First-principles data

We ran r2SCAN+rVV10 on thallium indium aluminum chloride (TlInAl₂Cl₈) (space group #148) and found that its electric field gradient V_zz at Tl is -7.57 ×10²¹ V/m², its η_Q(Tl) is 0.00, its electric field gradient V_zz at In is 0.58 ×10²¹ V/m², its η_Q(In) is 0.00, its magnitude of the In quadrupole coupling constant is 10.8 MHz and its highest ν_NQR(In) is 1.79 MHz. When potassium lithium molybdenum oxide (K₃LiMo₂O₈) (space group #164) is calculated with r2SCAN, the electric field gradient V_zz at Li is -0.076 ×10²¹ V/m², the η_Q(Li) is 0.00, the magnitude of the Li quadrupole coupling constant is 0.073 MHz, the highest ν_NQR(Li) is 0.037 MHz, the electric field gradient V_zz at Mo is -5.46 ×10²¹ V/m² and the η_Q(Mo) is 0.00. When Ag(IO₃)₂ (space group #4) is calculated with r2SCAN, the electric field gradient V_zz at Ag is -10.2 ×10²¹ V/m² and the η_Q(Ag) is 0.21. When MoNi₁₄Al intermetallic (space group #123) is calculated with r2SCAN, the electric field gradient V_zz at Mo is -0.95 ×10²¹ V/m², the η_Q(Mo) is 0.00, the magnitude of the Mo quadrupole coupling constant is 0.508 MHz, the highest ν_NQR(Mo) is 0.152 MHz, the electric field gradient V_zz at Al is -0.14 ×10²¹ V/m² and the η_Q(Al) is 0.00. We ran r2SCAN+U on sodium iron oxide (Na₂FeO₄) (space group #63) and found that its electric field gradient V_zz at Fe is -0.93 ×10²¹ V/m² and its η_Q(Fe) is 0.01. We ran r2SCAN on YAg₃In₂ intermetallic (space group #12) and found that its electric field gradient V_zz at Y is 1.94 ×10²¹ V/m² and its η_Q(Y) is 0.40. We ran r2SCAN on vanadium aluminum antimonide (V₁₂Al₃Sb) (space group #47) and found that its electric field gradient V_zz at Sb is 2.05 ×10²¹ V/m², its η_Q(Sb) is 0.71, its magnitude of the Sb quadrupole coupling constant is 27.0 MHz and its highest ν_NQR(Sb) is 7.49 MHz. We ran r2SCAN on defect chalcopyrite HgGa₂S₄ and found that its electric field gradient V_zz at S is -9.13 ×10²¹ V/m², its η_Q(S) is 0.39, its magnitude of the S quadrupole coupling constant is 15.3 MHz and its highest ν_NQR(S) is 7.86 MHz. When palladium arsenide (Pd₃As) (space group #82) is calculated with r2SCAN, the electric field gradient V_zz at As is -2.19 ×10²¹ V/m², the η_Q(As) is 0.37, the magnitude of the As quadrupole coupling constant is 16.5 MHz and the highest ν_NQR(As) is 8.41 MHz. We ran r2SCAN on Ba3(AsO4)2 (space group R-3m) and found that its electric field gradient V_zz at As is -1.61 ×10²¹ V/m², its η_Q(As) is 0.00, its magnitude of the As quadrupole coupling constant is 12.1 MHz and its highest ν_NQR(As) is 6.07 MHz. When L12 Pt3Sn (space group Pm-3m) is calculated with r2SCAN, the electric field gradient V_zz at Sn is 0.00 ×10²¹ V/m². We ran r2SCAN+rVV10 on CuAlBrCl3 (space group P1) and found that its electric field gradient V_zz at Cu is -0.59 ×10²¹ V/m², its η_Q(Cu) is 0.94, its magnitude of the Cu quadrupole coupling constant is 3.16 MHz, its highest ν_NQR(Cu) is 1.79 MHz, its electric field gradient V_zz at Al is 0.27 ×10²¹ V/m² and its η_Q(Al) is 0.31. When Cr₃GeC₂ (space group #194) is calculated with r2SCAN, the electric field gradient V_zz at Ge is -20.6 ×10²¹ V/m², the η_Q(Ge) is 0.00, the magnitude of the Ge quadrupole coupling constant is 97.7 MHz, the highest ν_NQR(Ge) is 16.3 MHz, the electric field gradient V_zz at C is 0.45 ×10²¹ V/m² and the η_Q(C) is 0.00. We ran r2SCAN on Ti₂V₂Mo₃ intermetallic (space group #12) and found that its electric field gradient V_zz at Ti is -1.06 ×10²¹ V/m², its η_Q(Ti) is 0.31, its magnitude of the Ti quadrupole coupling constant is 6.35 MHz, its highest ν_NQR(Ti) is 1.35 MHz, its electric field gradient V_zz at V is -0.96 ×10²¹ V/m² and its η_Q(V) is 0.99. When TaMn₂Pt intermetallic (space group #123) is calculated with r2SCAN, the electric field gradient V_zz at Ta is 3.19 ×10²¹ V/m², the η_Q(Ta) is 0.00, the magnitude of the Ta quadrupole coupling constant is 245 MHz, the highest ν_NQR(Ta) is 52.4 MHz and the electric field gradient V_zz at Mn is -1.28 ×10²¹ V/m². We ran r2SCAN on ZrRhPd₂ intermetallic (space group #123) and found that its electric field gradient V_zz at Pd is -7.03 ×10²¹ V/m², its η_Q(Pd) is 0.15, its magnitude of the Pd quadrupole coupling constant is 112 MHz and its highest ν_NQR(Pd) is 33.5 MHz. When C₁₀H₉BrN₄OS (space group #2) is calculated with r2SCAN+rVV10, the electric field gradient V_zz at O is 14.0 ×10²¹ V/m², the η_Q(O) is 0.49, the magnitude of the O quadrupole coupling constant is 8.65 MHz, the highest ν_NQR(O) is 2.49 MHz, the electric field gradient V_zz at S is 22.3 ×10²¹ V/m² and the η_Q(S) is 0.34. When cobalt niobium telluride (CoNb₃Te₈) (space group #187) is calculated with r2SCAN+rVV10, the electric field gradient V_zz at Co is 4.36 ×10²¹ V/m², the η_Q(Co) is 0.00, the magnitude of the Co quadrupole coupling constant is 44.3 MHz and the highest ν_NQR(Co) is 9.48 MHz. We ran r2SCAN on Y₂Co₅Ga₄ intermetallic (space group #69) and found that its electric field gradient V_zz at Y is -3.57 ×10²¹ V/m², its η_Q(Y) is 0.74, its electric field gradient V_zz at Ga is -9.25 ×10²¹ V/m², its η_Q(Ga) is 0.61, its magnitude of the Ga quadrupole coupling constant is 38.2 MHz and its highest ν_NQR(Ga) is 20.3 MHz. We ran r2SCAN on Ti₆PdIn intermetallic (space group #200) and found that its electric field gradient V_zz at Ti is 3.07 ×10²¹ V/m², its η_Q(Ti) is 0.84, its magnitude of the Ti quadrupole coupling constant is 18.3 MHz, its highest ν_NQR(Ti) is 3.63 MHz, its electric field gradient V_zz at Pd is -0.23 ×10²¹ V/m² and its η_Q(Pd) is 0.00. We ran r2SCAN on YSc3(BO3)4 (space group R32) and found that its electric field gradient V_zz at Y is -4.42 ×10²¹ V/m², its η_Q(Y) is 0.00, its electric field gradient V_zz at Sc is -2.05 ×10²¹ V/m², its η_Q(Sc) is 0.40, its magnitude of the Sc quadrupole coupling constant is 10.9 MHz and its highest ν_NQR(Sc) is 2.30 MHz. When NiCuIn₄ intermetallic (space group #140) is calculated with r2SCAN, the electric field gradient V_zz at Cu is -1.24 ×10²¹ V/m², the η_Q(Cu) is 0.00, the magnitude of the Cu quadrupole coupling constant is 6.59 MHz, the highest ν_NQR(Cu) is 3.30 MHz, the electric field gradient V_zz at In is 14.0 ×10²¹ V/m² and the η_Q(In) is 0.61. When WCo7 (space group P-6m2) is calculated with r2SCAN, the electric field gradient V_zz at W is -6.45 ×10²¹ V/m² and the η_Q(W) is 0.00. We ran r2SCAN+rVV10 on cobalt vanadium selenide (CoVSe₄) (space group #8) and found that its electric field gradient V_zz at Co is 1.07 ×10²¹ V/m², its η_Q(Co) is 0.54, its magnitude of the Co quadrupole coupling constant is 10.9 MHz, its highest ν_NQR(Co) is 2.26 MHz, its electric field gradient V_zz at V is -4.57 ×10²¹ V/m² and its η_Q(V) is 0.73. When BaPdIn5 (space group P4/mmm) is calculated with r2SCAN, the electric field gradient V_zz at Ba is 2.31 ×10²¹ V/m², the η_Q(Ba) is 0.00, the magnitude of the Ba quadrupole coupling constant is 13.2 MHz and the highest ν_NQR(Ba) is 6.59 MHz. When platinum zinc antimonide (Pt₉ZnSb₂) (space group #123) is calculated with r2SCAN, the electric field gradient V_zz at Zn is 0.33 ×10²¹ V/m², the η_Q(Zn) is 0.00, the magnitude of the Zn quadrupole coupling constant is 0.976 MHz, the highest ν_NQR(Zn) is 0.293 MHz, the electric field gradient V_zz at Sb is 2.15 ×10²¹ V/m² and the η_Q(Sb) is 0.00. We ran r2SCAN on indium gallium oxide (InGa₃O₆) (space group #2) and found that its electric field gradient V_zz at In is 6.02 ×10²¹ V/m², its η_Q(In) is 0.98, its magnitude of the In quadrupole coupling constant is 112 MHz and its highest ν_NQR(In) is 17.2 MHz. We ran r2SCAN+rVV10 on C17H11N2O4Re (space group P-1) and found that its electric field gradient V_zz at Re is -6.15 ×10²¹ V/m², its η_Q(Re) is 0.57, its magnitude of the Re quadrupole coupling constant is 288 MHz and its highest ν_NQR(Re) is 81.9 MHz. We ran r2SCAN on MgSnGe₂O₆ (space group #15) and found that its electric field gradient V_zz at Mg is -3.32 ×10²¹ V/m², its η_Q(Mg) is 0.83, its magnitude of the Mg quadrupole coupling constant is 16.0 MHz, its highest ν_NQR(Mg) is 4.35 MHz, its electric field gradient V_zz at Sn is -25.3 ×10²¹ V/m² and its η_Q(Sn) is 0.19. We ran r2SCAN on Pd₆Sb₂As (space group #189) and found that its electric field gradient V_zz at Sb is 16.3 ×10²¹ V/m², its η_Q(Sb) is 0.00, its magnitude of the Sb quadrupole coupling constant is 214 MHz, its highest ν_NQR(Sb) is 64.3 MHz, its electric field gradient V_zz at As is 3.76 ×10²¹ V/m² and its η_Q(As) is 0.00. When YPt₂Al intermetallic (space group #62) is calculated with r2SCAN, the electric field gradient V_zz at Y is -4.35 ×10²¹ V/m², the η_Q(Y) is 0.18, the electric field gradient V_zz at Al is 1.97 ×10²¹ V/m², the η_Q(Al) is 0.08, the magnitude of the Al quadrupole coupling constant is 6.99 MHz and the highest ν_NQR(Al) is 2.10 MHz. We ran r2SCAN+rVV10 on strontium cerium hafnium phosphide (Sr₃Ce₂HfP₆) (space group #12) and found that its electric field gradient V_zz at Hf is 1.25 ×10²¹ V/m², its η_Q(Hf) is 0.11, its magnitude of the Hf quadrupole coupling constant is 102 MHz and its highest ν_NQR(Hf) is 21.9 MHz.